## Ba2IrGe in #160
r²SCAN+rVV10 results
elastic stiffness C11: 57.7 GPa
elastic stiffness C12: 30.4 GPa
elastic stiffness C13: 3.6 GPa
elastic stiffness C33: 30.8 GPa
elastic stiffness C44: 1.1 GPa
elastic stiffness C14: 0.7 GPa

## ZnAl2Se2S2 in C2
r2SCAN results
elastic stiffness C44: 41.6 GPa
elastic stiffness C55: 18.4 GPa
elastic stiffness C66: 40.8 GPa
elastic stiffness C15: -1.9 GPa
elastic stiffness C25: -0.3 GPa
elastic stiffness C35: 0.4 GPa

## PdAu5Bi4 in I4
r2SCAN results
elastic stiffness C11: 116 GPa
elastic stiffness C12: 70.2 GPa
elastic stiffness C13: 67.0 GPa
elastic stiffness C33: 116 GPa
elastic stiffness C44: 16.3 GPa
elastic stiffness C66: 11.9 GPa

## C8H24Cl2N2O in #15
r²SCAN+rVV10 results
elastic stiffness C11: 20.2 GPa
elastic stiffness C12: 6.9 GPa
elastic stiffness C13: 14.1 GPa
elastic stiffness C22: 29.7 GPa
elastic stiffness C23: 12.9 GPa
elastic stiffness C33: 25.0 GPa

## CoRh2Se4 in #12
r2SCAN results
elastic stiffness C46: 4.4 GPa

## Hf2In5 in #127
r2SCAN results
elastic stiffness C11: 142 GPa
elastic stiffness C12: 42.4 GPa
elastic stiffness C13: 47.2 GPa
elastic stiffness C33: 186 GPa
elastic stiffness C44: 53.8 GPa
elastic stiffness C66: 39.3 GPa

## Sc8RuZn2 in #12
r2SCAN results
elastic stiffness C11: 117 GPa
elastic stiffness C12: 50.9 GPa
elastic stiffness C13: 57.0 GPa
elastic stiffness C22: 115 GPa
elastic stiffness C23: 50.3 GPa
elastic stiffness C33: 115 GPa

## Sc2Ta2C3 in C2/m
r2SCAN results
elastic stiffness C46: 14.7 GPa